Calculated properties

crystal	symmetry	case	theory	remark	result	lab value
Au1 Mo1 Nb1 Ta1	#216	-	mBEEF	-	volume 16.8 Å³ per atom	-
6H-silicon carbide	-	-	DFT-r2SCAN	-	static permittivity 9.9	static permittivity = 10 (6H, 300 K)
O5 Sn2 Zn1	#63	point defect N_O, 4c position, (x, y, z) = (0, 0.78, 0.25)	r²SCAN with HSE06 band edges	-	zero phonon line (electron capture at charge 0) 1.53 eV; relaxation energy (electron capture at charge 0) 0.96 eV; mean phonon energy (electron capture at charge 0) 51 meV; lower bound on the Huang Rhys factor (electron capture at charge 0) 18.9; classical barrier to nonradiative capture (electron capture at charge 0) 0.09 eV	-
Cs2 F6 Pb1	#164	at a pressure of 1.5 GPa	DFT-HSE06	-	volume 19.4 Å³ per atom	-
Rh4GeSi3	Pm	-	DFT-r2SCAN	-	permittivity at 633 nm (ε1) 19; permittivity at 633 nm (ε2) 12	-
amorphous Si0.54Y0.29Ca0.17O1.685	-	-	r²SCAN+rVV10	a learned potential made the glass	density 3.346 g/cm³; Young's modulus 74.688 GPa; mean coordination of the cations 5.027; mean bond length 2.033 Å; formation energy -3.315 eV/atom	-
Zr3Pt4Sb4	I-42m	-	DFT-PBEsol	-	bulk modulus 126 GPa	-
Cr2 K1 Lu1 O8	#164	-	DFT-r2SCAN	-	quadrupole coupling size (Lu) 880 MHz; highest NQR line (Lu) 189 MHz; field gradient Vzz (Cr) -0.48 ×10²¹ V/m²; field gradient's asymmetry (Cr) 0.00; quadrupole coupling size (Cr) 1.73 MHz; highest NQR line (Cr) 0.864 MHz	-
CoPt8	I4/mmm	-	HISS	doubtful	volume 14.9 Å³ per atom	-
Ag3 In3 Zr2	#47	-	DFT-r2SCAN	-	resistivity times mean free path along worst axis 18.9 ×10⁻¹⁶ Ω m²	-
Mg6SeTe5	R3	+2% biaxial strain in the (10-10) plane	DFT-PBEsol	-	calculated band gap 2.00 eV	-
Br2 Cl2 Nb1 O1 Rb1	#5	-	r²SCAN+rVV10 shifted to the HSE06 gap	-	refractive index at long wavelengths 2.01; electronic permittivity 4.04; refractive index at 589 nm 2.11; birefringence at long wavelengths 0.202; birefringence at 589 nm 0.281; Abbe number 12	-
ZrSiO4	I41/amd	N on O's site next to Y on Zr's site	PBE0	the host may rearrange around N_O–Y_Zr(+1)	binding energy (positive if they attract) (N_O(+2) + Y_Zr(-1) → N_O–Y_Zr(+1)) 0.73 eV	-
SrMg2Ag9	R-3m	-	DFT-r2SCAN	-	unscreened plasma energy of free electrons 5.59 eV; least unscreened plasma energy over polarisations 5.03 eV; lowest plasmon 6.33 eV; plasmonic quality −ε1/ε2 at 633 nm 3.4; sunlight absorbed by an opaque piece 15 %; daylight through a 10 nm film 47 %	-
KRb2VO4	I-42m	at 2.5 GPa	DFT-PBEsol	-	calculated band gap 3.73 eV	-
Mg4 S3 Se2 Zn1	#160	under biaxial strain of +1% in the (0001) plane	vdW-DF-cx	-	volume 24.4 Å³ per atom	-
F12 Hg1 Pd4	#139	-	DFT-r2SCAN	-	states at the Fermi level per eV per atom of its element (Hg 5d) 0.002; states at the Fermi level per eV per atom of its element (Pd 4d) 0.24; states at the Fermi level per eV per atom of its element (F 2p) 0.043	-
CdSe (cadmium selenide)	#160	-	DFT-HSE06	-	electronic permittivity 6.00; refractive index 2.45; birefringence 0.011; reflectance below the gap 0.177; electronic polarisability 8.48 Å³ per formula unit	CdSe (P63mc): electronic permittivity = 5.8 (optical dielectric constant), refractive index = 2.56 (low-intensity index); CdSe (wurtzite, P63mc): size of the birefringence = 0.019 (single crystal)
In1 Sc2 Te2 Y1	#99	-	DFT-PBEsol	-	lowest optical phonon at the zone centre (negative if imaginary) 39.04 cm⁻¹	-
Ge1 O3 Ti1	#87	-	r²SCAN+U+rVV10	-	nearest neighbours (Ti–O) 1.79 Å; nearest neighbours (Ge–O) 1.85 Å	-
Cs4 Pa1 S12 U3	#229	-	r²SCAN+rVV10	-	energy of formation -1.71 eV per atom	-
B1 Sc3 Se6	#12	-	r²SCAN+rVV10	-	energy of formation -1.45 eV per atom	-
As1 Ca1 N1 Sr2	#74	-	r²SCAN + spin-orbit coupling	The undoped crystal's own electrons and holes change the coefficient by 10 μV/K or more up to 10¹⁸ per cm³ at 900 K, and the second set's often at heavier doping and lower temperature too. Those values hang on the gap, and on giving electrons and holes the same relaxation time. r2SCAN usually makes a gap too narrow. HSE06 gives these bands a gap of 1.09 eV	undoped Seebeck coefficient (600 K) -207 μV/K; undoped Seebeck coefficient (900 K) -154 μV/K	-
La3 P2 Pt4	#12	-	DFT-r2SCAN	-	shear modulus 40.2 GPa; Young's modulus 109 GPa; Poisson ratio 0.35; density 10.7 g/cm³; hydrostatic bulk modulus 118 GPa; universal anisotropy index 0.33	-
Cu2 Ra1 S4 Th1(10-1) surface	#4	-	DFT-r2SCAN	perhaps lowered by a distortion	surface energy 0.47 J/m²	-
SiGe(110)/NiB interface	-	-	DFT-r2SCAN	-	interface energy 0.62 J/m²	-
K1 Pr1 S2	#166	-	DFT-r2SCAN	-	spin polarisation near the Fermi level 100 %; largest spin moment on one atom 1.897 μB	-
Be3 Cd1 Te4(110) surface	#31	-	r²SCAN+rVV10	-	surface energy 0.44 J/m²	-
Cd1 Mg2 Se3	#9	-	r²SCAN+rVV10	-	elastic constant (C46) -7.1 GPa	-
Ta5Ge3	I4/mcm	-	DFT-r2SCAN	-	bulk modulus 215 GPa	-
Si1 Zn2	#71	-	DFT-HSE06	without LO-TO splitting	top optical phonon 162 cm⁻¹	-
Ag1 F6 Ga1 Ni1	#163	-	r²SCAN+U	-	hole mass (in the ab plane) 7.7 m_e; hole mass (along c) 4.6 m_e	-